Within r2SCAN, Ti₂FeSi₂ (C2/m) is found to have a magnetic moment of 0.00 μB/formula unit.
Within r2SCAN, SrCo₂GaN (Cmcm) is found to have a magnetic moment of 0.00 μB/formula unit.
Within r2SCAN, KB₃CN₂ (Amm2) is found to have a magnetic moment of 0.00 μB/formula unit.
Within r2SCAN, Zr₂IrZn (P2₁/m) is found to have a magnetic moment of 0.00 μB/formula unit.
KPb₂V₃O₁₂ (R3̄c) was studied in r²SCAN+U, where its magnetic moment equals 0.00 μB/formula unit.
Within LDA, NbNi₄Co (F4̄3m) is found to have a magnetic moment of 1.60 μB/formula unit.
Within r2SCAN, Cu₂GeO₅ (Pnma) is found to have a magnetic moment of 0.00 μB/formula unit.
KLiNiC₂ (Cm) was studied in r²SCAN+rVV10, where its magnetic moment equals 0.00 μB/formula unit.
Na2CuO2 (Immm) was studied in r2SCAN, where its magnetic moment equals 0.00 μB/formula unit.
Within PBE, Ta₂B (ditantalum boride) (I4/mcm) is found to have a magnetic moment of 0.00 μB/formula unit.
Within r2SCAN, Rb₂CaSc₂Te₅ (R3m) is found to have a magnetic moment of 0.00 μB/formula unit.
Within r²SCAN+rVV10, Na₂HfTe₃ (R3̄) is found to have a magnetic moment of 0.00 μB/formula unit.
KAgS (Fddd) was studied in r²SCAN+rVV10, where its magnetic moment equals 0.00 μB/formula unit.
Within r2SCAN, CsSc₃Ir₁₁Sb₂ (P4/mmm) is found to have a magnetic moment of 0.00 μB/formula unit.
ScInS₃ (P1̄) was studied in r²SCAN+rVV10, where its magnetic moment equals 0.00 μB/formula unit.
Ni₆GaSi (P4/mmm) was studied in r2SCAN, where its magnetic moment equals 1.27 μB/formula unit.
Within r²SCAN+U, V₂SiO₅ (Fddd) is found to have a magnetic moment of 0.00 μB/formula unit.
Lu₂CdS₄ thiospinel was studied in r²SCAN+rVV10, where its magnetic moment equals 0.00 μB/formula unit.
CoNiCu (P3m1) was studied in WC (remark: other calculations of this phase find no net moment), where its magnetic moment equals 2.21 μB/formula unit.
Within r²SCAN+rVV10, HgPb₂P₂ (P3̄m1) is found to have a magnetic moment of 0.00 μB/formula unit.
Within PBEsol, ScCoMnGe₂ (F222) (remark: another spin order may be lower) is found to have a magnetic moment of 2.89 μB/formula unit.
LiNi₄O₅ (I4/m) was studied in r²SCAN+U, where its magnetic moment equals 0.00 μB/formula unit.
Within r2SCAN, AuBe4Cd3Sn8P16 (I-4) is found to have a magnetic moment of 0.00 μB/formula unit.
Pu₂O₂Te (P3̄m1) was studied in r2SCAN (remark: another spin order may be lower), where its magnetic moment equals 10.0 μB/formula unit.
Within r2SCAN, Ce2Zn17 (R-3m) is found to have a magnetic moment of 0.00 μB/formula unit.
RhPtBe4 (F222) was studied in revTPSS, where its magnetic moment equals 0.00 μB/formula unit.
Ge₂Sb₄Te₃ (P3̄m1) was studied in r²SCAN+D4, where its magnetic moment equals 0.00 μB/formula unit.
CsLaSi2Te2O12 (P-3) was studied in r²SCAN+rVV10, where its magnetic moment equals 0.00 μB/formula unit.
MgScO(BO₃) (Cm) was studied in PBE, where its magnetic moment equals 0.00 μB/formula unit.
Within r2SCAN, LiCaO (P4/mmm) (remark: the magnetic order is undecided) is found to have a magnetic moment of 0.8 μB/formula unit.
KPd₂As₂ (C2/m) was studied in r²SCAN+rVV10, where its magnetic moment equals 0.00 μB/formula unit.
Tl₂TaF₇ (P4̄m2) was studied in r2SCAN, where its magnetic moment equals 0.00 μB/formula unit.